[an optimally tuned hybrid (PBE-based)] SnIn2MgO6 (No. 73): tuned share of exact exchange at short range = 24.0 %, spread of the Wannier function that it's tuned on = 1.27 Å²
[an optimally tuned hybrid (PBE-based)] β-cadmium oxalate: tuned share of exact exchange at short range = 32.1 %, spread of the Wannier function that it's tuned on = 0.92 Å²
[an optimally tuned hybrid (PBE-based)] GaCs6Sb3 (No. 11): tuned share of exact exchange at short range = 26.7 %, spread of the Wannier function that it's tuned on = 5.19 Å²